Ag2GeTe2Se [Cmc21], (100) surface, ending in Te over Ag by r2SCAN+rVV10 → mean of the two principal surface stresses (tension positive) 0.0 N/m
Ni3Ca4C5 (100) surface [C2/m, #12], top layer Ca, then C by r2SCAN → mean of the two principal surface stresses (tension positive) 1.2 N/m
Nb8SrO14 (100) surface [Pbam, #55], top layer 3 O (out of 4 O), then O (out of 4 O), 4 Nb, SrO6, 4 Nb, 4 O and 4 O by r2SCAN → mean of the two principal surface stresses (tension positive) -2.3 N/m
AlInCl4 (001) surface [Pnma, #62], top layer 2 Cl, then In, Al and Cl by r2SCAN+rVV10 → mean of the two principal surface stresses (tension positive) 0.1 N/m
Ru3Al2B2 [Cmmm], (110) surface, ending in Al over B by r2SCAN → mean of the two principal surface stresses (tension positive) 1.8 N/m
In2PdCa (001) surface [Cmcm, #63], top layer In, then CaPd by r2SCAN → mean of the two principal surface stresses (tension positive) 0.7 N/m
CrAg2Te4 (011) surface [Imma, #74], top layer half a plane of Ag, then Ag and 2 Te by r2SCAN+rVV10 → mean of the two principal surface stresses (tension positive) 0.4 N/m
Ir5Mn (10-1) surface [P2/m, #10], top layer half a plane of Mn, then Ir by r2SCAN → mean of the two principal surface stresses (tension positive) 2.6 N/m
Ba2InGa4Al3 [P-4m2], (112) surface, ending in Al over Ga by r2SCAN → mean of the two principal surface stresses (tension positive) 1.5 N/m
Ni4ZrAs2 (211) surface [P4_2/mnm, #136], top layer Ni, then NiAs by r2SCAN → mean of the two principal surface stresses (tension positive) 1.7 N/m
La6SbP2Se3 (11-2) surface [C2/m, #12], top layer La6SbP2Se3, then La6SbP2Se3 by r2SCAN+rVV10 → mean of the two principal surface stresses (tension positive) 1.0 N/m
Ti4NiS8 (20-1) surface [C2/m, #12], top layer half a plane of Ni, then 4 S by r2SCAN → mean of the two principal surface stresses (tension positive) -0.7 N/m
VAg2BaS4 (001) surface [I222, #23], top layer Ag, then 2 S by r2SCAN → mean of the two principal surface stresses (tension positive) 0.8 N/m
Bi2O2Te (001) surface [I4/mmm, #139], top layer half a plane of Te, then Bi by r2SCAN → mean of the two principal surface stresses (tension positive) 0.2 N/m
BeZn2O3 (110) surface [Imm2, #44], top layer half a plane of O, then Zn by r2SCAN → mean of the two principal surface stresses (tension positive) 1.3 N/m
Ni3B [Pnma], (010) surface, ending in Ni over NiB by r2SCAN → mean of the two principal surface stresses (tension positive) 2.7 N/m
Ni4Ta5P4 (110) surface [I4/m, #87], top layer Ni, then Ta by r2SCAN → mean of the two principal surface stresses (tension positive) -0.1 N/m
MoIr3 [P63/mmc], (0001) surface, ending in MoIr3 over MoIr3 by r2SCAN → mean of the two principal surface stresses (tension positive) 4.9 N/m
Nb2Sr3O7 (001) surface [I4/mmm, #139], top layer O, then Sr by r2SCAN → mean of the two principal surface stresses (tension positive) 1.1 N/m
Hg2MgSe3 (010) surface [Imm2, #44], top layer HgSe, then MgSe by r2SCAN+rVV10 → mean of the two principal surface stresses (tension positive) 0.1 N/m
LaIr2GaP [P4/nmm], (112) surface, ending in P over Ir by r2SCAN → mean of the two principal surface stresses (tension positive) 2.4 N/m
VHfP (001) surface [Pnma, #62], top layer Hf, then P by r2SCAN → mean of the two principal surface stresses (tension positive) 2.4 N/m
rock-salt AgF [Fm-3m], (311) surface, ending in half a plane of Ag over F by r2SCAN → mean of the two principal surface stresses (tension positive) 0.3 N/m
Ga2TeSe2 [I41md], (110) surface, ending in half a plane of Se over Ga by r2SCAN+rVV10 → mean of the two principal surface stresses (tension positive) 0.0 N/m
SrGe2B2O8 (100) surface [Pnma, #62], top layer O (out of 3 O), then 2 B, 2 O (out of 3 O) and 2 O by r2SCAN → mean of the two principal surface stresses (tension positive) 0.2 N/m
Al4AuCu (001) surface [P4/mmm, #123], top layer half a plane of Au, then 2 Al by r2SCAN → mean of the two principal surface stresses (tension positive) 0.0 N/m
V2TaO6 (100) surface [P4_2/mnm, #136], top layer 3 O, then TaV2 by r2SCAN → mean of the two principal surface stresses (tension positive) 0.3 N/m
PdCeAs (10-10) surface [P6_3/mmc, #194], top layer PdAs, then 2 Ce by r2SCAN → mean of the two principal surface stresses (tension positive) 1.3 N/m
SrCu2(SeO3)2Cl2 [P21], (100) surface, ending in O over SrSeCl by r2SCAN → mean of the two principal surface stresses (tension positive) 0.0 N/m
Te (001) surface [C2/m, #12], top layer half a plane of Te, then Te and Te by r2SCAN+rVV10 → mean of the two principal surface stresses (tension positive) 0.1 N/m
Co2B (010) surface [Fddd, #70], top layer Co, then Co2B2 by r2SCAN → mean of the two principal surface stresses (tension positive) 1.1 N/m
Pd2YBaAs2 (10-10) surface [P-3m1, #164], top layer PdAs, then BaY by r2SCAN → mean of the two principal surface stresses (tension positive) 0.5 N/m